orthorhombic DyCrO3 (space group Pnma) by r2SCAN+U -> vibrational entropy (50 K) 5.5 J/(mol K), vibrational entropy (100 K) 21.0 J/(mol K), vibrational entropy (200 K) 58.0 J/(mol K), vibrational entropy (298 K) 91.5 J/(mol K), vibrational entropy (600 K) 166.0 J/(mol K), vibrational entropy (1000 K) 227.0 J/(mol K)
orthorhombic LiLa2HO3 (space group Immm) by r²SCAN -> vibrational entropy (50 K) 10.5 J/(mol K), vibrational entropy (100 K) 39.9 J/(mol K), vibrational entropy (200 K) 98.7 J/(mol K), vibrational entropy (298 K) 147.0 J/(mol K), vibrational entropy (600 K) 249.2 J/(mol K), vibrational entropy (1000 K) 332.5 J/(mol K)
tetragonal Cs2PtCl4 (space group P4/mmm) by r2SCAN+rVV10 -> vibrational entropy (50 K) 66.5 J/(mol K), vibrational entropy (100 K) 138.6 J/(mol K), vibrational entropy (200 K) 237.3 J/(mol K), vibrational entropy (298 K) 301.7 J/(mol K), vibrational entropy (600 K) 420.7 J/(mol K), vibrational entropy (1000 K) 508.9 J/(mol K)
Mo2CoB2 (space group Immm) by r²SCAN -> vibrational entropy (50 K) 2.0 J/(mol K), vibrational entropy (100 K) 16.5 J/(mol K), vibrational entropy (200 K) 55.5 J/(mol K), vibrational entropy (298 K) 90.0 J/(mol K), vibrational entropy (600 K) 165.5 J/(mol K), vibrational entropy (1000 K) 226.0 J/(mol K)
monoclinic Zn2Sn2AsP3 (space group C2) by r²SCAN -> vibrational entropy (50 K) 28.8 J/(mol K), vibrational entropy (100 K) 83.2 J/(mol K), vibrational entropy (200 K) 178.4 J/(mol K), vibrational entropy (298 K) 247.2 J/(mol K), vibrational entropy (600 K) 379.2 J/(mol K), vibrational entropy (1000 K) 480.0 J/(mol K)
monoclinic Al2Se3 (space group Cc) by r²SCAN -> vibrational entropy (50 K) 20.5 J/(mol K), vibrational entropy (100 K) 56.0 J/(mol K), vibrational entropy (200 K) 115.0 J/(mol K), vibrational entropy (298 K) 157.5 J/(mol K), vibrational entropy (600 K) 239.5 J/(mol K), vibrational entropy (1000 K) 302.0 J/(mol K) [experiment: standard entropy = 154.8 J/(mol K) (monoclinic, 298.15 K)]
monoclinic Co2O(PO4) (space group C2/c) by r2SCAN+U -> vibrational entropy (50 K) 5.6 J/(mol K), vibrational entropy (100 K) 28.8 J/(mol K), vibrational entropy (200 K) 84.0 J/(mol K), vibrational entropy (298 K) 133.6 J/(mol K), vibrational entropy (600 K) 244.8 J/(mol K), vibrational entropy (1000 K) 339.2 J/(mol K)
tetragonal BaMgAsF (space group P4/nmm) by r²SCAN -> vibrational entropy (50 K) 14.4 J/(mol K), vibrational entropy (100 K) 44.8 J/(mol K), vibrational entropy (200 K) 96.8 J/(mol K), vibrational entropy (298 K) 132.8 J/(mol K), vibrational entropy (600 K) 200.0 J/(mol K), vibrational entropy (1000 K) 250.4 J/(mol K)
monoclinic Cu6Sn5 (space group C2/c) by r²SCAN -> vibrational entropy (50 K) 58 J/(mol K), vibrational entropy (100 K) 173 J/(mol K), vibrational entropy (200 K) 336 J/(mol K), vibrational entropy (298 K) 439 J/(mol K), vibrational entropy (600 K) 628 J/(mol K), vibrational entropy (1000 K) 767 J/(mol K)
monoclinic SnTa2O6 (space group C2/c) by r²SCAN -> vibrational entropy (50 K) 16.2 J/(mol K), vibrational entropy (100 K) 53.1 J/(mol K), vibrational entropy (200 K) 128.7 J/(mol K), vibrational entropy (298 K) 192.6 J/(mol K), vibrational entropy (600 K) 327.6 J/(mol K), vibrational entropy (1000 K) 436.5 J/(mol K)
monoclinic K2LiMnO4 (space group C2/m) by r2SCAN+U -> vibrational entropy (50 K) 17.6 J/(mol K), vibrational entropy (100 K) 59.2 J/(mol K), vibrational entropy (200 K) 135.2 J/(mol K), vibrational entropy (298 K) 193.6 J/(mol K), vibrational entropy (600 K) 315.2 J/(mol K), vibrational entropy (1000 K) 412.8 J/(mol K)
Mn3Sb4(N2H4)2(OH)2S8 (space group P-1) by r2SCAN+rVV10 -> vibrational entropy (50 K) 81 J/(mol K), vibrational entropy (100 K) 223 J/(mol K), vibrational entropy (200 K) 474 J/(mol K), vibrational entropy (298 K) 660 J/(mol K), vibrational entropy (600 K) 1048 J/(mol K), vibrational entropy (1000 K) 1373 J/(mol K)
La2Te4SeS (space group Amm2) by r2SCAN+rVV10 -> vibrational entropy (50 K) 49.6 J/(mol K), vibrational entropy (100 K) 138.4 J/(mol K), vibrational entropy (200 K) 259.2 J/(mol K), vibrational entropy (298 K) 335.2 J/(mol K), vibrational entropy (600 K) 472.8 J/(mol K), vibrational entropy (1000 K) 574.4 J/(mol K)
monoclinic SnP2O7 (space group P21/c) by r²SCAN -> vibrational entropy (100 K) 38 J/(mol K), vibrational entropy (200 K) 100 J/(mol K), vibrational entropy (298 K) 155 J/(mol K), vibrational entropy (600 K) 285 J/(mol K), vibrational entropy (1000 K) 399 J/(mol K)
SnHPO4 (space group P21/c) by r2SCAN+rVV10 -> vibrational entropy (50 K) 14.0 J/(mol K), vibrational entropy (100 K) 40.6 J/(mol K), vibrational entropy (200 K) 88.2 J/(mol K), vibrational entropy (298 K) 126.7 J/(mol K), vibrational entropy (600 K) 214.2 J/(mol K), vibrational entropy (1000 K) 291.2 J/(mol K)
tetragonal Cu2MgSiSe4 (space group I-42m) by r²SCAN -> vibrational entropy (50 K) 36.8 J/(mol K), vibrational entropy (100 K) 100.0 J/(mol K), vibrational entropy (200 K) 202.4 J/(mol K), vibrational entropy (298 K) 272.8 J/(mol K), vibrational entropy (600 K) 406.4 J/(mol K), vibrational entropy (1000 K) 507.2 J/(mol K)
hexagonal Sm3AgSiS7 (space group P63) by r²SCAN -> vibrational entropy (50 K) 38 J/(mol K), vibrational entropy (100 K) 120 J/(mol K), vibrational entropy (200 K) 263 J/(mol K), vibrational entropy (298 K) 365 J/(mol K), vibrational entropy (600 K) 562 J/(mol K), vibrational entropy (1000 K) 713 J/(mol K)
KRhF6 (space group R-3) by r²SCAN -> vibrational entropy (50 K) 34.4 J/(mol K), vibrational entropy (100 K) 85.6 J/(mol K), vibrational entropy (200 K) 168.8 J/(mol K), vibrational entropy (298 K) 231.2 J/(mol K), vibrational entropy (600 K) 356.0 J/(mol K), vibrational entropy (1000 K) 455.2 J/(mol K)
orthorhombic Rb3AsO4 (space group Pnma) by r²SCAN -> vibrational entropy (50 K) 43.2 J/(mol K), vibrational entropy (100 K) 108.0 J/(mol K), vibrational entropy (200 K) 197.6 J/(mol K), vibrational entropy (298 K) 260.8 J/(mol K), vibrational entropy (600 K) 384.8 J/(mol K), vibrational entropy (1000 K) 483.2 J/(mol K)
rhombohedral CaFe2Sb2(PO4)6 (space group R-3) by r2SCAN+U -> vibrational entropy (50 K) 35 J/(mol K), vibrational entropy (100 K) 130 J/(mol K), vibrational entropy (200 K) 354 J/(mol K), vibrational entropy (298 K) 553 J/(mol K), vibrational entropy (600 K) 1018 J/(mol K), vibrational entropy (1000 K) 1421 J/(mol K)
cubic BaSnO3 (space group Pm-3m) by r²SCAN -> vibrational entropy (50 K) 8.0 J/(mol K), vibrational entropy (100 K) 33.0 J/(mol K), vibrational entropy (200 K) 82.0 J/(mol K), vibrational entropy (298 K) 120.0 J/(mol K), vibrational entropy (600 K) 198.5 J/(mol K), vibrational entropy (1000 K) 260.0 J/(mol K)
Ba5Ti2N6 (space group P-1) by r²SCAN -> vibrational entropy (50 K) 51 J/(mol K), vibrational entropy (100 K) 136 J/(mol K), vibrational entropy (200 K) 274 J/(mol K), vibrational entropy (298 K) 377 J/(mol K), vibrational entropy (600 K) 581 J/(mol K), vibrational entropy (1000 K) 742 J/(mol K)
hexagonal NaSrP (space group P-62m) by r2SCAN+rVV10 -> vibrational entropy (50 K) 9.3 J/(mol K), vibrational entropy (100 K) 33.0 J/(mol K), vibrational entropy (200 K) 73.5 J/(mol K), vibrational entropy (298 K) 101.1 J/(mol K), vibrational entropy (600 K) 151.8 J/(mol K), vibrational entropy (1000 K) 189.6 J/(mol K)
orthorhombic Rb3PO4 (space group Pnma) by r²SCAN -> vibrational entropy (50 K) 37.6 J/(mol K), vibrational entropy (100 K) 96.8 J/(mol K), vibrational entropy (200 K) 180.0 J/(mol K), vibrational entropy (298 K) 237.6 J/(mol K), vibrational entropy (600 K) 356.8 J/(mol K), vibrational entropy (1000 K) 452.8 J/(mol K)
La3Au3Sb4 (space group I-43d) by r2SCAN+rVV10 -> vibrational entropy (50 K) 76 J/(mol K), vibrational entropy (100 K) 196 J/(mol K), vibrational entropy (200 K) 352 J/(mol K), vibrational entropy (298 K) 448 J/(mol K), vibrational entropy (600 K) 620 J/(mol K), vibrational entropy (1000 K) 747 J/(mol K)
tetragonal SrMnSn (space group P4/nmm) by r²SCAN -> vibrational entropy (50 K) 16.8 J/(mol K), vibrational entropy (100 K) 49.2 J/(mol K), vibrational entropy (200 K) 94.2 J/(mol K), vibrational entropy (298 K) 122.7 J/(mol K), vibrational entropy (600 K) 174.3 J/(mol K), vibrational entropy (1000 K) 212.4 J/(mol K)
monoclinic CoMn2SiO4 (space group Cm) by r2SCAN+U -> vibrational entropy (50 K) 13.6 J/(mol K), vibrational entropy (100 K) 48.0 J/(mol K), vibrational entropy (200 K) 117.6 J/(mol K), vibrational entropy (298 K) 173.6 J/(mol K), vibrational entropy (600 K) 292.0 J/(mol K), vibrational entropy (1000 K) 388.8 J/(mol K)
Mn2SiSe4 olivine by r²SCAN -> vibrational entropy (50 K) 30.8 J/(mol K), vibrational entropy (100 K) 91.7 J/(mol K), vibrational entropy (200 K) 184.8 J/(mol K), vibrational entropy (298 K) 247.8 J/(mol K), vibrational entropy (600 K) 364.7 J/(mol K), vibrational entropy (1000 K) 452.9 J/(mol K)
DyCuS2 (space group Pnma) by r²SCAN -> vibrational entropy (50 K) 18.4 J/(mol K), vibrational entropy (100 K) 50.0 J/(mol K), vibrational entropy (200 K) 101.6 J/(mol K), vibrational entropy (298 K) 137.6 J/(mol K), vibrational entropy (600 K) 204.4 J/(mol K), vibrational entropy (1000 K) 254.8 J/(mol K)
monoclinic Ca2PtRhO6 (space group C2/m) by r²SCAN -> vibrational entropy (50 K) 7 J/(mol K), vibrational entropy (100 K) 35 J/(mol K), vibrational entropy (200 K) 108 J/(mol K), vibrational entropy (298 K) 176 J/(mol K), vibrational entropy (600 K) 326 J/(mol K), vibrational entropy (1000 K) 447 J/(mol K)
tetragonal VTe (space group P4/nmm) by r2SCAN+rVV10 -> vibrational entropy (50 K) 10.0 J/(mol K), vibrational entropy (100 K) 26.4 J/(mol K), vibrational entropy (200 K) 52.4 J/(mol K), vibrational entropy (298 K) 70.4 J/(mol K), vibrational entropy (600 K) 104.0 J/(mol K), vibrational entropy (1000 K) 129.2 J/(mol K)
triclinic AgRh(PO4)2 (space group P-1) by r²SCAN -> vibrational entropy (50 K) 16 J/(mol K), vibrational entropy (100 K) 52 J/(mol K), vibrational entropy (200 K) 132 J/(mol K), vibrational entropy (298 K) 203 J/(mol K), vibrational entropy (600 K) 367 J/(mol K), vibrational entropy (1000 K) 508 J/(mol K)